Simulation summary

## Zr2VTe4 in C2/m, #12
r2SCAN+rVV10 results
distance between the nearest vanadium and tellurium atoms: 2.77 Å
distance between the nearest zirconium and tellurium atoms: 2.87 Å

## delafossite LaCuO2 in R-3m, #166
r²SCAN results
distance between the nearest copper and oxygen atoms: 1.79 Å
distance between the nearest lanthanum and oxygen atoms: 2.45 Å

## La4RuIr in Cmmm, #65
r²SCAN results
distance between the nearest lanthanum and ruthenium atoms: 2.86 Å
distance between the nearest lanthanum and iridium atoms: 2.88 Å

## Pt3InGa2 in P2_1/m, #11
r²SCAN results
distance between the nearest platinum and gallium atoms: 2.51 Å
distance between the nearest platinum and indium atoms: 2.76 Å